r2SCAN predicts that amorphous Si88Mg12 oxynitride with 32% N (remark: a learned potential made the glass) has a formation energy of -2.223 eV/atom. r²SCAN+rVV10 gives Y(OH)2I (P21/m) a gap slope with pressure of 32.7 meV/GPa, a computed gap slope with log volume of -1.06 eV, a computed least direct gap slope with log volume of -1.06 eV and a hydrostatic bulk modulus of 32.6 GPa. r2SCAN predicts that the Mn-Ir compound MnIr3 (Pmmm) has a resistivity times mean free path along worst axis of 18.5 ×10⁻¹⁶ Ω m². r2SCAN gives Hf migration by the interstitial mechanism in ZnSe (F-43m) (zinc-blende, charge +4) (remark: In r2SCAN a form with the displaced host atom further from the guest, or the host further rearranged, lies up to 0.1 eV below the lowest compact form) a migration barrier (in all three dimensions) of 0.94 eV. r2SCAN predicts that the Er-Zn-Ga compound ErZnGa (P63mc) has an electron phonon coupling lambda of 0.10, a three lowest branches share of lambda of 17 %, a superconducting temperature without 4f moments of 0.00 K, a superconducting temperature anisotropic without 4f moments of 0.00 K, a Sommerfeld coefficient with phonon enhancement of 0.87 mJ/(K² mol of formula units) and a states of both spins at Fermi level of 0.11 per eV per atom. r2SCAN predicts that the 99Ru Mössbauer spectrum of LaRu2In2B (lanthanum ruthenium indium boride) (P4/mmm) has an isomer shift against Ru metal (Ru) of -0.46 mm/s, a quadrupole coupling (Ru) of -0.52 mm/s, a field gradient Vzz (Ru) of -6.74 ×10²¹ V/m² and a field gradient's asymmetry (Ru) of 0.38. LAK gives CoPdNi2Si4 (cobalt palladium nickel silicide) (Pm) (biaxially strained by -1.5% in the (001) plane) a density of states within about 0.2 eV of the Fermi level of 0.243 states/eV per atom. PBEsol gives VTaS4 (Pnc2) a density of states within about 0.4 eV of the Fermi level of 0.615 states/eV per atom and an energy relative to the P2/c order of 1.648 meV/atom. r²SCAN+U gives MgMn(SeO4)2 (I-4m2) (at 300 K) a frequency below which heat is carried in 100 nm grains (50%) of 92 cm-1 and a frequency below which heat is carried in 100 nm grains (90%) of 287 cm-1. r2SCAN predicts that the Cr-Fe-Zn compound CrFe5Zn2 (I4/mmm) (remark: doubtful: it relaxed to a cell whose proportions differ from the given one's by over 8%; without LO-TO splitting) has a highest zone-center phonon of 293 cm-1. r²SCAN + SOC predicts that holes in Ag2HgGeTe2S2 (Fmm2) (remark: The undoped crystal's own electrons and holes change the coefficient by 10 μV/K or more up to 10¹⁹ per cm³ at 300 K, up to 10²⁰ at 600 K and up to 10²⁰ at 900 K, and the second set's often at heavier doping and lower temperature too. Those values, of which some even have their sign reversed, hang on the overlap, and on giving electrons and holes the same relaxation time. r2SCAN can close a real gap. HSE06 gives these bands a gap of 0.43 eV) has a Seebeck coefficient at 900 K (doping 1e+18 per cm³) of -45 μV/K, a Seebeck coefficient at 900 K (doping 1e+19 per cm³) of -24 μV/K, a Seebeck coefficient at 900 K (doping 1e+20 per cm³) of 148 μV/K and a Seebeck coefficient at 900 K (doping 1e+21 per cm³) of 120 μV/K. r²SCAN with HSE06 band edges predicts that an O-site vacancy in Zn3O(SO4)2 (P21/m) (2e site at (0.98, 0.25, 0.51), most favorable growth conditions for the defect) (remark: further charges may be stable) has a formation energy with Fermi level in mid gap of 0.97 eV. r²SCAN, at 300 K with vibrations predicts that Zn2Sc2O5 (zinc scandium oxide) (R3m) has a volume at 300 K with vibrations by r2SCAN of 12.31 Å³ per atom. LDA predicts that Bi on the Te site in SbGaS2Te (Cc) (site fraction 1/6) has a computed gap between filled and empty levels of 0.000 eV. r²SCAN shifted to the HSE06 gap predicts that AcBeGeH (P3m1) has a computed onset above band gap of 0.63 eV, an onset of direct absorption at 10 per μm of 1.65 eV, a direct absorption at 589 nm of 46 per μm and an efficiency of an ideal solar cell 0.5 μm thick by direct absorption of 15.5 %. r²SCAN+rVV10 shifted to the HSE06 gap predicts that C18H10BrFNNiS10 (P1) has a refractive index at long wavelengths of 2.40, an electronic permittivity of 5.74, a refractive index at 589 nm of 1.98, a birefringence at long wavelengths of 1.288, a birefringence at 589 nm of 0.532 and an onset of direct absorption at 1 per μm of 0.85 eV.